| formula | symmetry | theory | result |
|---|---|---|---|
| Al<sub>2</sub>Si<sub>2</sub>O<sub>7</sub> | C2/c, no. 15 | r2SCAN | percent expansion of the a axis for 1% volume expansion 0.60; percentage b-axis strain at 1% volumetric strain 0.20; Δc/c<sub>0</sub> in percent at a ΔV/V<sub>0</sub> of 1% 0.23 |
| CaBi<sub>2</sub>O<sub>5</sub> | Pbca, no. 61 | r2SCAN with spin–orbit coupling | valence-band spin-splitting energy 0.00 meV; coefficient α of the SOC-induced valence-band spin splitting 0.00 eV Å; conduction-band spin splitting 0.00 meV; spin-splitting coefficient α<sub>CB</sub> 0.00 eV Å |
| cubic erbium(III) hydride | - | r2SCAN | cell volume per atom 8.1 A^3/atom |
| MoNi<sub>2</sub>Pt<sub>2</sub> | C2/m, no. 12 | r2SCAN | C<sub>abs</sub>/V of a small sphere in water (400–700 nm) 7.3 μm²/μm³; C<sub>abs</sub>/V of a small sphere in water (700–1350 nm) 2.3 μm²/μm³ |